Calculated properties

compound, space group, theory, result
TlBS₂, R3̄c, r²SCAN+rVV10, mean Bader basin volume (Tl) 31.1 Å³; mean Bader basin volume (B) 4.4 Å³; mean Bader basin volume (S) 30.2 Å³
AgHf4S8, F-43m, r2SCAN, mean Bader basin volume (Ag) 21.3 Å³; mean Bader basin volume (Hf) 12.5 Å³; mean Bader basin volume (S) 27.6 Å³
RuCrV₂, P4/mmm, r2SCAN, mean Bader basin volume (V) 10.3 Å³; mean Bader basin volume (Cr) 13.2 Å³; mean Bader basin volume (Ru) 17.9 Å³
CrRh3As4, Pm, r2SCAN, mean Bader basin volume (Cr) 10.5 Å³; mean Bader basin volume (Rh) 15.7 Å³; mean Bader basin volume (As) 16.9 Å³
NbGa2Al, I-4m2, r2SCAN, mean Bader basin volume (Nb) 16.9 Å³; mean Bader basin volume (Ga) 17.3 Å³; mean Bader basin volume (Al) 11.1 Å³
YbBa₂SbO₆, Fm3̄m, r2SCAN, mean Bader basin volume (Ba) 22.5 Å³; mean Bader basin volume (Yb) 11.6 Å³; mean Bader basin volume (Sb) 8.7 Å³; mean Bader basin volume (O) 13.6 Å³
Sr5AgAu2, I4/mcm, r2SCAN, mean Bader basin volume (Sr) 25.3 Å³; mean Bader basin volume (Ag) 58.6 Å³; mean Bader basin volume (Au) 43.0 Å³
BiLi₆NaO₆, R3̄m, r2SCAN, mean Bader basin volume (Na) 10.3 Å³; mean Bader basin volume (Li) 2.9 Å³; mean Bader basin volume (Bi) 12.7 Å³; mean Bader basin volume (O) 17.5 Å³
GaAuHf, F4̄3m, r2SCAN, mean Bader basin volume (Hf) 14.9 Å³; mean Bader basin volume (Au) 27.3 Å³; mean Bader basin volume (Ga) 18.1 Å³
GaRh₅Zr₂B₂, P4/mbm, r2SCAN, mean Bader basin volume (Zr) 12.4 Å³; mean Bader basin volume (Rh) 16.3 Å³; mean Bader basin volume (Ga) 12.5 Å³; mean Bader basin volume (B) 7.8 Å³
Yb(IO3)3·2H2O, P-1, r²SCAN+rVV10, mean Bader basin volume (Yb) 11.8 Å³; mean Bader basin volume (H) 1.9 Å³; mean Bader basin volume (I) 15.8 Å³; mean Bader basin volume (O) 14.8 Å³
Y3Rh2Si4, C2/m, r2SCAN, mean Bader basin volume (Y) 15.3 Å³; mean Bader basin volume (Rh) 21.1 Å³; mean Bader basin volume (Si) 20.1 Å³
MgRa₂F₆, I4/mmm, r2SCAN, mean Bader basin volume (Ra) 26.0 Å³; mean Bader basin volume (Mg) 4.5 Å³; mean Bader basin volume (F) 14.2 Å³
Sn₃Rh₂Zr₃, P6̄2m, r2SCAN, mean Bader basin volume (Zr) 14.5 Å³; mean Bader basin volume (Rh) 21.6 Å³; mean Bader basin volume (Sn) 24.9 Å³
AuPt₂, P3̄m1, r2SCAN, mean Bader basin volume (Pt) 16.0 Å³; mean Bader basin volume (Au) 15.9 Å³
Au₂YLa, Amm2, r2SCAN, mean Bader basin volume (La) 22.4 Å³; mean Bader basin volume (Y) 17.1 Å³; mean Bader basin volume (Au) 31.8 Å³
KNa2RhBr6, R3, r²SCAN+rVV10, mean Bader basin volume (K) 21.2 Å³; mean Bader basin volume (Na) 9.7 Å³; mean Bader basin volume (Rh) 14.8 Å³; mean Bader basin volume (Br) 38.8 Å³
InV₃Sb₅, P6/mmm, r²SCAN+rVV10, mean Bader basin volume (V) 11.7 Å³; mean Bader basin volume (In) 30.6 Å³; mean Bader basin volume (Sb) 30.4 Å³
Y2Be2FeSi2O10, P21/c, r²SCAN+U, mean Bader basin volume (Y) 12.4 Å³; mean Bader basin volume (Be) 1.3 Å³; mean Bader basin volume (Fe) 10.0 Å³; mean Bader basin volume (Si) 2.7 Å³; mean Bader basin volume (O) 13.4 Å³
Cu₂PtPdSc₄, R3̄m, r2SCAN, mean Bader basin volume (Sc) 10.9 Å³; mean Bader basin volume (Pd) 26.2 Å³; mean Bader basin volume (Pt) 29.1 Å³; mean Bader basin volume (Cu) 20.0 Å³
Na2PaSnSe4, P2/m, r²SCAN+rVV10, mean Bader basin volume (Na) 9.8 Å³; mean Bader basin volume (Pa) 21.6 Å³; mean Bader basin volume (Sn) 23.1 Å³; mean Bader basin volume (Se) 36.7 Å³
InIr₂NiB, P4/mmm, r2SCAN, mean Bader basin volume (Ni) 11.1 Å³; mean Bader basin volume (Ir) 17.9 Å³; mean Bader basin volume (In) 14.2 Å³; mean Bader basin volume (B) 6.0 Å³
Na2TlAgBr6, R3, r²SCAN+rVV10, mean Bader basin volume (Na) 9.6 Å³; mean Bader basin volume (Tl) 20.2 Å³; mean Bader basin volume (Ag) 19.6 Å³; mean Bader basin volume (Br) 37.8 Å³
AlEu₂NaP₃, C2/m, r2SCAN, mean Bader basin volume (Na) 9.3 Å³; mean Bader basin volume (Eu) 20.9 Å³; mean Bader basin volume (Al) 6.1 Å³; mean Bader basin volume (P) 33.9 Å³